| compound | space group | case | method | remark | result |
|---|---|---|---|---|---|
| CrTiTaO6 | P42nm, tetragonal | - | r2SCAN+U | - | mean Bader atomic volume of chromium 7.7 Å³; mean Bader atomic volume of titanium 6.8 Å³; mean Bader atomic volume of tantalum 8.9 Å³; mean Bader atomic volume of oxygen 12.2 Å³ |
| PuIn3 | Pm-3m, cubic | - | PET-OMat-S (machine-learned potential) | - | E_f -0.28 eV atom⁻¹ |
| BaCd4Al12Se9S12 | Fmm2 | neutral Cd vacancy | r2SCAN+rVV10 | - | net magnetic moment of the vacancy supercell relative to the pristine supercell 0.00 μB |
| Ba3CaNb2O9 | P-3m1 | - | r2SCAN meta-GGA | - | first-neighbor distance r(Nb–O) 1.91 Å; first-neighbor distance r(Ca–O) 2.27 Å; first-neighbor distance r(Ba–O) 2.92 Å |
| barium trimolybdate | P21/c, monoclinic | point defect V_O, site 4e at 0.11 0.61 0.66 | r2SCAN with HSE06 band edges | further charges may be stable | zero-phonon line (ZPL) for hole capture at q = +1 2.87 eV; reorganization energy for hole capture by the q = +1 defect 0.87 eV; average phonon energy for hole capture in charge state +1 79 meV; classical activation energy for non-radiative capture of a hole by the defect with charge +1 1.15 eV; luminescence peak if a centre of charge +1 captures a hole radiatively 2.00 eV; emission linewidth at 300 K for hole capture by the +1 charge state 0.65 eV |
| YSc2AlN4 | R-3m, rhombohedral | at 9 GPa | HSE06 hybrid DFT | - | min. optical phonon freq. at Γ (imag. as negative) 149.1 cm^-1 |
| TiW | I4/mmm | Ta substituting for Ti (14-fold site), 1 in 16 | WC | - | density of states within about 0.4 eV of the Fermi energy 1.315 states/eV per atom |
| Pd3ZnSb8 | R-3, rhombohedral | - | r2SCAN meta-GGA | - | reflectance dip wavelength 670 nm; reflectance at the dip 59 % |
| NaRhTe2 | P-3m1, trigonal | - | DFT (PBEsol) | - | compression modulus 47 GPa |
| Li6AsO5I | F-43m, cubic | - | DFT (PBEsol) | - | total (electronic + ionic) dielectric constant 8.3 |
| CsHg(NO3)Cl2(0001) surface | P63/mmc, hexagonal | - | HSE06, with the vacuum from r2SCAN+rVV10 | - | surface ionization energy I from DFT-HSE06 7.10 eV; surface HSE06 electron affinity 2.09 eV |
| Mg2Ag3Zn | Cmmm, orthorhombic | - | r2SCAN meta-GGA | - | modulus of rigidity (G) 32.4 GPa; E-modulus 85.4 GPa; Poisson's ratio (μ) 0.32; ρ_calc 7.07 g/cm3; bulk modulus B 78.4 GPa; universal anisotropic index 3.0 |